Calculated properties

Within dielectric-dependent PBE0, Ti₀.₅Zr₀.₅O₁.₇₁N₀.₁₉/4H-SiC (remark: a learned potential made the glass) is found to have a theoretical dielectric film band gap (Eg) of 4.238 eV.

Al₀.₆Ta₀.₄O₁.₉/GaN was studied in dielectric-dependent PBE0 (remark: a learned potential made the glass), where its theoretical dielectric film band gap (Eg) equals 6.49 eV.